Calculated properties

Formula & Symmetry & Functional & Remark & Result \\
\hline
monoclinic VHf3S4Se4 & Pm, monoclinic & DFT (LDA) & another spin order may be lower & total magnetic moment 1.07 μB per formula unit \\
monoclinic ZnHg11Cs12Sb12Se36 & Cm, monoclinic & HSEsol & - & total magnetic moment 0.00 μB/formula unit \\
rhombohedral Ag7Te3S & R3m, rhombohedral & r²SCAN+rVV10 & - & total magnetic moment 0.00 μB/formula unit \\
Cd4MnTe5 & I-4 & r²SCAN+rVV10 & - & total spin moment per formula unit 0.00 μB \\
rhombohedral AlRuBi2O6 & R-3, rhombohedral & DFT (r2SCAN) & another spin order may be lower & net moment 1.0 μB/formula unit \\
triclinic Ru15Sr16O48 & P-1, triclinic & DFT (r2SCAN) & - & net magnetic moment 30.00 μB per formula unit \\
cubic Co4WNb & F-43m, cubic & r²SCAN+rVV10 & - & net magnetic moment 7.50 μB/formula unit \\
orthorhombic W4Fe2O11Te2 & Cmmm, orthorhombic & DFT (r2SCAN) & - & magnetic moment 0.00 μB per formula unit \\